Simulation summary

Q: What does r2SCAN+rVV10 give for Ba4Br4Ir (space group C2/m, no. 12)?
A: The real dielectric function ε1(633 nm) is 6.0 and the imaginary part of the dielectric function at 633 nm is 1.1.

Task: estimate the r2SCAN + SOC result for alpha-YSF (space group P4/nmm).
Answer: Sa (undoped, 900 K) -494 μV K⁻¹ and intrinsic Seebeck coefficient along the c axis at 900 K -712 μV K⁻¹

Q: What does r2SCAN+rVV10 give for C28H40NiO2P2 (space group P-1, no. 2)?
A: The enthalpy of formation is -0.14 eV per atom.

Task: estimate the HSE06, corrected for spin-orbit coupling result for Pb2VO2(SeO3)2Cl (space group P21).
Answer: computed bandgap 2.71 eV
In experiments on Pb2VO2(SeO3)2Cl (monoclinic), the band gap is 2.41 eV.